Calculated properties

K3Al2As3 (space group P21/m)
functional: r2SCAN+rVV10
volume of the unit cell: 435.0 Å³
number of formula units Z: 2

ordered Ge0.25Si0.75 (space group P2/m)
functional: DFT-PBEsol
unit cell volume (8 atoms): 165.2 Å³
volume per atom: 20.65 Å³

barium hafnium sulfide (space group P63/mmc)
functional: DFT-PBE
unit cell volume (Z = 2): 256.8 Å³

AlAuTe2 (space group I-42d)
functional: r2SCAN+rVV10
unit cell volume: 473.3 Å³
number of formula units Z: 4
volume per atom: 29.58 Å³

Ga2In3P3Sb2 (space group Cm)
functional: DFT-PBEsol
volume of the conventional unit cell: 526.9 Å³
number of formula units Z: 2
volume per atom: 26.34 Å³

NbMnSi2 (space group P21)
functional: MACE-MPA-0 (machine-learned potential)
conventional cell volume: 115.2 Å³
number of atoms in the cell: 8

PtPdSi (space group P63mc)
functional: PET-OMat-S (machine-learned potential)
unit-cell volume (6 atoms): 91.77 Å³

palladium(II) hexafluoropalladate(IV) (space group R-3c)
functional: DFT-HSE06
remark: doubtful: it relaxed to a cell whose proportions differ from the given one's by over 8%
conventional cell volume (hexagonal axes): 353.0 Å³
number of atoms in the cell: 24
volume per atom: 14.71 Å³

In3Sb3SeS8 (space group Cm)
functional: PBE+D3
volume of the conventional unit cell: 722.7 Å³
number of formula units Z: 2

Au2Ti (space group P4/nmm)
functional: PET-MAD-S 1.6 (machine-learned potential)
unit cell volume: 103.4 Å³
number of formula units Z: 2

tungsten monocarbide (space group P21/m)
functional: r2SCAN-L
unit cell volume (4 atoms): 46.06 Å³

Li2HP3O9 (space group P1)
functional: DFT-r2SCAN
unit cell volume: 308.4 Å³
number of formula units Z: 2

In2AuIrMg4 (space group P-6m2)
functional: DFT-r2SCAN
cell volume V (Z = 1): 160.1 Å³

LuAu4Sn (space group P6/mmm)
functional: PET-OMat-S (machine-learned potential)
unit cell volume: 124.3 Å³
number of formula units Z: 1

Mn2ReB (space group Cmcm)
functional: DFT-r2SCAN
unit-cell volume (16 atoms): 175.4 Å³

PtRb2S (space group Cmcm)
functional: DFT-HSE06
cell volume: 484.5 Å³
number of atoms in the cell: 16
volume per atom: 30.28 Å³

Cd2AsAt (space group I-42d)
functional: SCAN
volume of the conventional unit cell: 551.8 Å³
number of formula units Z: 4
volume per atom: 34.49 Å³

Ba4Cl3FAt4 (space group I-42m)
functional: SCAN+rVV10
unit cell volume: 841.0 Å³
number of formula units Z: 2

gadolinium orthoborate (space group P-1)
functional: DFT-r2SCAN
cell volume V (Z = 4): 231.6 Å³
volume per atom: 11.58 Å³

Au3Li3Mn2 (space group Pmmm)
functional: SOGGA11
remark: not the ground state; doubtful: it relaxed to a cell whose proportions differ from the given one's by over 8%
cell volume V (Z = 1): 120.8 Å³
volume per atom: 15.09 Å³

Sn3TiHfS5Se5 (space group P3m1)
functional: PBE+D3(BJ)
unit-cell volume (15 atoms): 345.0 Å³
volume per atom: 23.00 Å³

MoWS2Se2 (space group P3m1)
functional: GFN1-xTB (tight binding)
unit-cell volume (6 atoms): 108.7 Å³

TaCa2Na3S6 (space group C2/m)
functional: DFT-r2SCAN
cell volume (24 atoms): 519.4 Å³

chalcopyrite zinc silicon diarsenide (space group I-42d)
functional: r2SCAN+rVV10
volume of the conventional unit cell: 339.8 Å³
number of formula units Z: 4
volume per atom: 21.24 Å³

Au2LaSrSb2 (space group P-3m1)
functional: DFT-r2SCAN
unit-cell volume: 166.7 Å³
number of formula units Z: 1

V2Ba3O6 (space group I4/mmm)
functional: DFT-r2SCAN
cell volume: 337.1 Å³
number of formula units Z: 2

RuCo2Si6 (space group P-3m1)
functional: DFT-r2SCAN
unit cell volume (9 atoms): 119.3 Å³
volume per atom: 13.25 Å³

InNaGeSe4 (space group I-4)
functional: r2SCAN+rVV10
unit cell volume (14 atoms): 385.3 Å³

Zn8Ni4La (space group I4/mmm)
functional: DFT-r2SCAN
unit-cell volume (Z = 2): 370.5 Å³
volume per atom: 14.25 Å³

BaK2O2 (space group P-3m1)
functional: DFT-r2SCAN
cell volume: 106.1 Å³
number of atoms in the cell: 5
volume per atom: 21.22 Å³

NbU3Rb2O12 (space group C2/m)
functional: r2SCAN+U
cell volume: 663.8 Å³
number of formula units Z: 2

CuAu-ordered Ga0.5Al0.5N (space group P-4m2)
functional: DFT-PBE
volume of the conventional unit cell: 44.78 Å³
number of atoms in the cell: 4
volume per atom: 11.19 Å³